r²SCAN+U predicts that Ca3Fe2Ga2O10 in Pc has an E_VBM − E_VBM(opposite spin) of 0.36 eV and an energy of the other spin channel's band edge above the conduction band minimum of 1.05 eV.

r²SCAN+rVV10 gives FrCuUSe3 in Cmcm an E_VBM − E_VBM(opposite spin) of 0.56 eV and an energy of the other spin channel's band edge above the conduction band minimum of 0.98 eV.

r2SCAN meta-GGA gives F₆Li₂Rh in P4₂/mnm an E_VBM − E_VBM(opposite spin) of 0.36 eV and an energy of the other spin channel's band edge above the conduction band minimum of 2.26 eV.

r²SCAN+U gives As₂Co₃O₈ in I4̄ an E_VBM − E_VBM(opposite spin) of 0.00 eV and an energy of the other spin channel's band edge above the conduction band minimum of 0.04 eV.

r²SCAN+U+rVV10 predicts that CsCaCrCl6 in P312 has an E_VBM − E_VBM(opposite spin) of 0.29 eV and an energy of the other spin channel's band edge above the conduction band minimum of 1.34 eV.

r²SCAN+U gives O₂V in C2/m an E_VBM − E_VBM(opposite spin) of 1.94 eV and an energy of the other spin channel's band edge above the conduction band minimum of 0.72 eV.

r2SCAN meta-GGA predicts that F₁₂IRb₆ in R3̄ has an E_VBM − E_VBM(opposite spin) of 0.42 eV and an energy of the other spin channel's band edge above the conduction band minimum of 4.02 eV.

r²SCAN+U predicts that O₅VY₂ in P2₁2₁2₁ has an E_VBM − E_VBM(opposite spin) of 1.60 eV and an energy of the other spin channel's band edge above the conduction band minimum of 0.73 eV.

r²SCAN+U predicts that F₆FePa in Immm has an E_VBM − E_VBM(opposite spin) of 1.35 eV and an energy of the other spin channel's band edge above the conduction band minimum of 0.04 eV.

r²SCAN+U predicts that ordered Sr₀.₅Ca₃.₅Mn₃AlO₁₀ in P1 has an E_VBM − E_VBM(opposite spin) of 0.03 eV and an energy of the other spin channel's band edge above the conduction band minimum of 0.68 eV.

r2SCAN meta-GGA predicts that AmCl₃ in P6₃/m has an E_VBM − E_VBM(opposite spin) of 0.91 eV and an energy of the other spin channel's band edge above the conduction band minimum of 2.60 eV.

r²SCAN+U gives K2Co3F8 in C2/m an E_VBM − E_VBM(opposite spin) of 0.68 eV and an energy of the other spin channel's band edge above the conduction band minimum of 0.28 eV.